{"formula": "C17H18N2OS", "sg": "P-1", "xc": "r2SCAN+rVV10", "electron density of states mass [m_e]": 5.5, "effective density of conduction states at 300 K [per cm³]": 3.2e+20, "distance to the next conduction band [eV]": 0.04, "hole mass [m_e]": 36, "hole density of states mass [m_e]": 12, "effective density of valence states at 300 K [per cm³]": 1.1e+21}
{"formula": "Na2C6O4Br2·4H2O", "sg": "P-1", "xc": "r2SCAN+rVV10 shifted to the HSE06 gap", "calculated onset above band gap [eV]": 0.03, "onset of direct absorption at 10 per μm [eV]": 3.28, "direct absorption at 589 nm [per μm]": 0.00, "efficiency of an ideal solar cell 0.5 μm thick by direct absorption [%]": 9.3}
{"formula": "orthorhombic Y2TiO5", "xc": "r2SCAN meta-GGA", "rms displacement along one axis at 0 K (Y) [Å]": 0.035, "rms displacement along one axis at 0 K (Ti) [Å]": 0.036, "rms displacement along one axis at 0 K (O) [Å]": 0.055}
{"formula": "Se2 W1", "sg": "P-6m2", "xc": "r2SCAN+SOC", "valence spin splitting [meV]": 0.00, "conduction spin splitting [meV]": 38}
{"formula": "Hg1 P1 Sb1 Sn3", "sg": "P2_1/m", "xc": "r2SCAN+rVV10", "interband ε2 (3 eV)": 17, "interband ε2 (5 eV)": 5.4}
{"formula": "Ga2 Mg2 S3 Te2", "sg": "P-3m1", "xc": "r2SCAN+rVV10", "rms displacement at 298 K (Mg, c) [Å]": 0.120, "rms displacement at 298 K (Mg, perpendicular to c) [Å]": 0.124, "rms displacement at 298 K (Ga, c) [Å]": 0.117, "rms displacement at 298 K (Ga, perpendicular to c) [Å]": 0.111, "rms displacement at 298 K (Te, c) [Å]": 0.119, "rms displacement at 298 K (Te, perpendicular to c) [Å]": 0.105}
{"formula": "B1 H12 N4 Na1", "sg": "Cc", "xc": "r2SCAN meta-GGA", "electron effective mass [m_e]": 1.30}
{"formula": "Fe3 Ir8", "sg": "C2/m", "case": "(113)-oriented surface, terminated by Fe3 Ir8 over Fe3 Ir8", "xc": "r2SCAN meta-GGA", "surface energy [J/m2]": 2.31}
{"formula": "V", "sg": "Pm-3n", "xc": "vdW-DF3-opt2", "density of states within about 0.4 eV of the Fermi level [states/eV per atom]": 1.428}
{"formula": "Au2 Ca4 Pd1", "sg": "R-3m", "xc": "r2SCAN meta-GGA", "calculated band gap [eV]": 0.00}
{"formula": "Ca2SeS", "sg": "R-3m", "xc": "r2SCAN meta-GGA", "Frohlich coupling (hole)": 1.8, "Frohlich coupling (electron)": 1.5}
{"formula": "Fe2 Si1 Ti1", "sg": "P4/mmm", "xc": "r2SCAN meta-GGA", "resistivity times mean free path along worst axis [×10⁻¹⁶ Ω m²]": 372}
{"formula": "Ag1 Fe4 Pt5", "sg": "P4/mmm", "xc": "r2SCAN meta-GGA", "field gradient Vzz (Ag) [×10²¹ V/m²]": -2.00, "field gradient's asymmetry (Ag)": 0.00}
{"formula": "Ag1 Cu5 Mo2 Ti2", "sg": "P4mm", "xc": "PET-OMat-S (machine-learned potential)", "lowest optical phonon at the zone centre (negative if imaginary) [cm⁻¹]": -116.4}
{"formula": "Zr3Sn2Se8", "sg": "C2/m", "xc": "r2SCAN+rVV10 with HSE06 band edges", "p type limit above valence band [eV]": 0.32, "n type limit below conduction band [eV]": 0.02}
{"formula": "Y6Bi2Sb3Te", "sg": "C2/m", "xc": "r2SCAN+rVV10", "remark": "metallic, and in good metals electrons carry most of the heat", "bulk over shear modulus": 1.59, "longitudinal sound speed [km/s]": 4.22, "transverse sound speed [km/s]": 2.47, "mean sound speed [km/s]": 2.74, "Debye temperature [K]": 262, "minimum lattice thermal conductivity [W/(m K)]": 0.53}
{"formula": "Ba3Ga2O6", "sg": "I4/mmm", "xc": "r2SCAN meta-GGA", "lowest optical phonon at the zone centre (negative if imaginary) [cm⁻¹]": 65.71}
{"formula": "Zr2AgSe4", "sg": "I41/amd", "case": "Li substituting for Ag, 1 in 4", "xc": "MS-PBEl", "density of states within about 0.4 eV of the Fermi level [states/eV per atom]": 0.436}
{"formula": "C15 NbCo2", "sg": "Fd-3m", "xc": "r2SCAN0", "formation energy [eV/atom]": -0.05, "measured": "formation enthalpy -13.7 kcal/mol (298 K)"}
{"formula": "Au1 O2 Pb1", "sg": "P-1", "xc": "r2SCAN meta-GGA", "electrons per atom (filled shells, O 2p)": 4.9, "band centre from the valence band top (filled shells, O 2p) [eV]": -3.63}
{"formula": "ordered Hf0.5Zr0.5O2", "sg": "Pc", "case": "v_Hf–W_Hf center, modeled as an ordered alloy", "xc": "r2SCAN meta-GGA", "remark": "some electrons of W_Hf–v_Hf(-7) may be the host's own; W_Hf–v_Hf(-7) may not be converged; W_Hf–v_Hf can rearrange into a lower defect; a level of W_Hf–v_Hf may be missing", "metastable transition level above valence band (-6/-7) [eV]": 4.44}
{"formula": "Co1 Ru1 Sc2", "sg": "Fm-3m", "case": "(331)-oriented surface", "xc": "r2SCAN meta-GGA", "work function [eV]": 3.70}
{"formula": "Au1 La2 Pt1", "sg": "P2_1/m", "xc": "r2SCAN meta-GGA", "elastic constant (C11) [GPa]": 94.3, "elastic constant (C12) [GPa]": 72.2, "elastic constant (C13) [GPa]": 58.6, "elastic constant (C22) [GPa]": 109, "elastic constant (C23) [GPa]": 71.5, "elastic constant (C33) [GPa]": 98.4}
{"formula": "zircon-type ScVO4", "sg": "I41/amd", "xc": "HSE06 (on a learned potential's structures, which DFT didn't relax again where its forces were small, with any size correction from that potential's own relaxations, and in HSE06's lattice)", "migration barrier for interstitial Cu along the easiest path, by HSE06 [eV]": 0.012}